DFT results

r2SCAN meta-GGA predicts that tetragonal Ni₂Mn₃ in P4/mmm, no. 123 has an imaginary part of the interband dielectric function at 0.5 eV of 82, an imaginary part of the interband dielectric function at 0.75 eV of 55, an imaginary part of the interband dielectric function at 1 eV of 29, an imaginary part of the interband dielectric function at 1.25 eV of 18, an imaginary part of the interband dielectric function at 1.5 eV of 16 and an imaginary part of the interband dielectric function at 2 eV of 13.
r2SCAN meta-GGA gives tetragonal IrFe₆Ge in P4/mmm, no. 123 an imaginary part of the interband dielectric function at 3 eV of 13 and an imaginary part of the interband dielectric function at 5 eV of 7.8.
r2SCAN meta-GGA gives DyNi12B6 in R-3m an imaginary part of the interband dielectric function at 3 eV of 9.6 and an imaginary part of the interband dielectric function at 5 eV of 8.6.
r2SCAN meta-GGA predicts that Sc2Pt2Al3Si in Cm has an imaginary part of the interband dielectric function at 0.5 eV of 27, an imaginary part of the interband dielectric function at 0.75 eV of 23, an imaginary part of the interband dielectric function at 1 eV of 23, an imaginary part of the interband dielectric function at 1.25 eV of 26, an imaginary part of the interband dielectric function at 1.5 eV of 30 and an imaginary part of the interband dielectric function at 2 eV of 21.
r2SCAN+rVV10 gives Ag5AuTe4 in C2/m an imaginary part of the interband dielectric function at 0.5 eV of 14, an imaginary part of the interband dielectric function at 0.75 eV of 18, an imaginary part of the interband dielectric function at 1 eV of 12, an imaginary part of the interband dielectric function at 1.25 eV of 9.0, an imaginary part of the interband dielectric function at 1.5 eV of 8.9 and an imaginary part of the interband dielectric function at 2 eV of 13.
r2SCAN meta-GGA predicts that CuAuGe in P4/nmm has an imaginary part of the interband dielectric function at 3 eV of 8.4 and an imaginary part of the interband dielectric function at 5 eV of 5.2.
r2SCAN meta-GGA predicts that YPd2Au3 in Imm2 has an imaginary part of the interband dielectric function at 3 eV of 11 and an imaginary part of the interband dielectric function at 5 eV of 7.5.
r2SCAN meta-GGA gives NbPd2 in Immm an imaginary part of the interband dielectric function at 3 eV of 21 and an imaginary part of the interband dielectric function at 5 eV of 9.2.
r2SCAN meta-GGA gives orthorhombic Al₅Ta₂Ge₅ in Cmcm, no. 63 an imaginary part of the interband dielectric function at 0.5 eV of 38, an imaginary part of the interband dielectric function at 0.75 eV of 39, an imaginary part of the interband dielectric function at 1 eV of 33, an imaginary part of the interband dielectric function at 1.25 eV of 30, an imaginary part of the interband dielectric function at 1.5 eV of 29 and an imaginary part of the interband dielectric function at 2 eV of 25.
r2SCAN meta-GGA gives tetragonal AlPd₆Mg in P4/mmm, no. 123 an imaginary part of the interband dielectric function at 0.5 eV of 75, an imaginary part of the interband dielectric function at 0.75 eV of 51, an imaginary part of the interband dielectric function at 1 eV of 27, an imaginary part of the interband dielectric function at 1.25 eV of 19, an imaginary part of the interband dielectric function at 1.5 eV of 21 and an imaginary part of the interband dielectric function at 2 eV of 22.
r2SCAN meta-GGA gives HfPd14Al in P4/mmm an imaginary part of the interband dielectric function at 0.5 eV of 76, an imaginary part of the interband dielectric function at 0.75 eV of 60, an imaginary part of the interband dielectric function at 1 eV of 45, an imaginary part of the interband dielectric function at 1.25 eV of 32, an imaginary part of the interband dielectric function at 1.5 eV of 28 and an imaginary part of the interband dielectric function at 2 eV of 20.
r2SCAN meta-GGA gives tetragonal Rh₉Mo₂V in P4/mmm, no. 123 an imaginary part of the interband dielectric function at 3 eV of 25 and an imaginary part of the interband dielectric function at 5 eV of 5.7.
r2SCAN meta-GGA gives rhombohedral Mg₉Ca₂Sr in R3̄m, no. 166 an imaginary part of the interband dielectric function at 3 eV of 4.5 and an imaginary part of the interband dielectric function at 5 eV of 1.8.
r2SCAN meta-GGA gives orthorhombic Cr₂W₃VB₄ in Amm2, no. 38 an imaginary part of the interband dielectric function at 3 eV of 17 and an imaginary part of the interband dielectric function at 5 eV of 14.
r2SCAN meta-GGA predicts that gamma-AlTi has an imaginary part of the interband dielectric function at 0.5 eV of 75, an imaginary part of the interband dielectric function at 0.75 eV of 32, an imaginary part of the interband dielectric function at 1 eV of 21, an imaginary part of the interband dielectric function at 1.25 eV of 19, an imaginary part of the interband dielectric function at 1.5 eV of 19 and an imaginary part of the interband dielectric function at 2 eV of 17.
r2SCAN meta-GGA predicts that Ba2Pd6AsP in R-3m has an imaginary part of the interband dielectric function at 3 eV of 9.8 and an imaginary part of the interband dielectric function at 5 eV of 5.0.
r2SCAN meta-GGA gives tetragonal AlMn₅Ti₄ in P4/mmm, no. 123 an imaginary part of the interband dielectric function at 3 eV of 18 and an imaginary part of the interband dielectric function at 5 eV of 9.7.
r2SCAN meta-GGA predicts that MgAuZn in P-62m has an imaginary part of the interband dielectric function at 3 eV of 4.1 and an imaginary part of the interband dielectric function at 5 eV of 2.7.
r2SCAN meta-GGA gives PtSnSi in R-3m an imaginary part of the interband dielectric function at 0.5 eV of 75, an imaginary part of the interband dielectric function at 0.75 eV of 54, an imaginary part of the interband dielectric function at 1 eV of 34, an imaginary part of the interband dielectric function at 1.25 eV of 25, an imaginary part of the interband dielectric function at 1.5 eV of 23 and an imaginary part of the interband dielectric function at 2 eV of 12.
r2SCAN meta-GGA predicts that tetragonal Ti₈ON₄ in P4̄m2, no. 115 has an imaginary part of the interband dielectric function at 0.5 eV of 71, an imaginary part of the interband dielectric function at 0.75 eV of 58, an imaginary part of the interband dielectric function at 1 eV of 46, an imaginary part of the interband dielectric function at 1.25 eV of 35, an imaginary part of the interband dielectric function at 1.5 eV of 29 and an imaginary part of the interband dielectric function at 2 eV of 18.
r2SCAN meta-GGA gives orthorhombic CuPtNi₄ in Cmmm, no. 65 an imaginary part of the interband dielectric function at 3 eV of 12 and an imaginary part of the interband dielectric function at 5 eV of 4.9.
r2SCAN meta-GGA predicts that orthorhombic AlMgCa₃ in Cmcm, no. 63 has an imaginary part of the interband dielectric function at 3 eV of 8.2 and an imaginary part of the interband dielectric function at 5 eV of 2.1.
r2SCAN meta-GGA predicts that trigonal Ag₂YbSe₂ in P3̄m1, no. 164 has an imaginary part of the interband dielectric function at 0.5 eV of 17, an imaginary part of the interband dielectric function at 0.75 eV of 4.4, an imaginary part of the interband dielectric function at 1 eV of 2.9, an imaginary part of the interband dielectric function at 1.25 eV of 2.7, an imaginary part of the interband dielectric function at 1.5 eV of 3.5 and an imaginary part of the interband dielectric function at 2 eV of 1.9.
r2SCAN meta-GGA gives tetragonal Ir₅Rh₂Cr in I4/mmm, no. 139 an imaginary part of the interband dielectric function at 3 eV of 22 and an imaginary part of the interband dielectric function at 5 eV of 5.8.
r2SCAN meta-GGA gives Pu2TcAu in P4/mmm an imaginary part of the interband dielectric function at 3 eV of 17 and an imaginary part of the interband dielectric function at 5 eV of 8.3.
r2SCAN meta-GGA gives Zr2Ni9Sn in P4/mmm an imaginary part of the interband dielectric function at 3 eV of 20 and an imaginary part of the interband dielectric function at 5 eV of 7.1.
r2SCAN+rVV10 predicts that tetragonal Bi₂Au₄Ba in I4/mmm, no. 139 has an imaginary part of the interband dielectric function at 3 eV of 12 and an imaginary part of the interband dielectric function at 5 eV of 5.7.
r2SCAN meta-GGA predicts that monoclinic CuLi₃P₃ in C2/m, no. 12 has an imaginary part of the interband dielectric function at 0.5 eV of 12, an imaginary part of the interband dielectric function at 0.75 eV of 4.5, an imaginary part of the interband dielectric function at 1 eV of 3.0, an imaginary part of the interband dielectric function at 1.25 eV of 3.0, an imaginary part of the interband dielectric function at 1.5 eV of 2.9 and an imaginary part of the interband dielectric function at 2 eV of 4.4.
r2SCAN meta-GGA gives orthorhombic WLa₂N₃ in Immm, no. 71 an imaginary part of the interband dielectric function at 0.5 eV of 7.5, an imaginary part of the interband dielectric function at 0.75 eV of 2.5, an imaginary part of the interband dielectric function at 1 eV of 2.8, an imaginary part of the interband dielectric function at 1.25 eV of 3.0, an imaginary part of the interband dielectric function at 1.5 eV of 7.0 and an imaginary part of the interband dielectric function at 2 eV of 10.
r2SCAN meta-GGA predicts that monoclinic Pt₃NiB₂ in C2/m, no. 12 has an imaginary part of the interband dielectric function at 3 eV of 14 and an imaginary part of the interband dielectric function at 5 eV of 8.5.
r2SCAN meta-GGA gives tetragonal Ni₉TiAs₂ in P4/mmm, no. 123 an imaginary part of the interband dielectric function at 3 eV of 16 and an imaginary part of the interband dielectric function at 5 eV of 8.2.
r2SCAN meta-GGA predicts that monoclinic Sc₄As₂TeSe in P2/m, no. 10 has an imaginary part of the interband dielectric function at 3 eV of 7.9 and an imaginary part of the interband dielectric function at 5 eV of 9.7.